DFT results

Task: estimate the r2SCAN result for SrRh2As2 [I4/mmm].
Answer: plasma frequency ωp 4.2 eV, Fermi-surface rms of the electron group velocity 0.47 ×10⁶ m/s, ω_log 10 meV, α²F(ω)/ω-weighted RMS phonon energy 14 meV, electron-phonon coupling constant λ times mean square phonon energy 140 meV² and λ-weighted median phonon energy 10 meV

Task: estimate the r2SCAN result for KRuO4 [I41/a].
Answer: effective mass of electrons in the (001) plane 4.0 m_e

Q: What does r2SCAN give for monoclinic LaRh₃Bi₂ [P2₁/m, #11]?
A: The mean atomic volume is 21.9 A^3/atom.

Q: What does r2SCAN give for NaLa2RuO6 [P21/c]?
A: The elastic constant C11 is 189 GPa, the elastic constant C12 is 96.7 GPa, the elastic constant C13 is 74.6 GPa, the elastic constant C22 is 160 GPa, the elastic constant C23 is 75.2 GPa and the elastic constant C33 is 200 GPa.

Q: What does r2SCAN give for orthorhombic WRh₂Pt [Ama2, #40]?
A: The resistivity–mean free path product along the worst axis is 26.5 ×10⁻¹⁶ Ω m².

Task: estimate the PBEsol result for tetragonal TaNbMoAl [P4mm, #99].
Answer: mean atomic volume 16.5 A^3/atom

Q: What does r2SCAN+rVV10 give for monoclinic Tl₃Ce₂VSe₆ [C2/m, #12]?
A: The PDOS(EF) of thallium 6s orbitals per eV per atom of Tl is 0.026, the PDOS(EF) of thallium 6p orbitals per eV per atom of Tl is 0.021, the PDOS(EF) of cerium 5d orbitals per eV per atom of Ce is 0.051, the PDOS(EF) of cerium 4f orbitals per eV per atom of Ce is 4.88, the PDOS(EF) of vanadium 3d orbitals per eV per atom of V is 2.06 and the PDOS(EF) of selenium 4p orbitals per eV per atom of Se is 0.071.

Q: What does PBEsol give for tetragonal InSn [P4/nmm, #129] (4/4 SL)?
A: The mean atomic volume is 26.0 A^3/atom.

Q: What does PBEsol+DMFT give for monoclinic Sc₂MnGaC [C2/m, #12]?
A: The maximum long-time d-shell magnetic moment in the paramagnetic phase is 0.542 μ_B, the largest unscreened (instantaneous) d-shell local moment is 2.050 μ_B and the quasiparticle mass enhancement is 1.433.

Q: What does r2SCAN give for orthorhombic CoNi₅Pt₆ [Cmmm, #65]?
A: The resistivity–mean free path product along the worst axis is 7.21 ×10⁻¹⁶ Ω m² and the degree of transport spin polarisation is 28 %.

Task: estimate the r2SCAN result for the (100) surface of TiMo5Si2 [P-4m2] (ending in half a plane of Mo over Mo2Si).
Answer: vacuum work function 4.32 eV

Q: What does r2SCAN give for tetragonal Cu₃Ag [P4/nmm, #129]?
A: The G-modulus is 33.7 GPa, the tensile modulus is 93.7 GPa, the Poisson ratio is 0.39, the crystal density is 9.59 g cm⁻³, the bulk modulus is 140 GPa and the A^U is 7.7.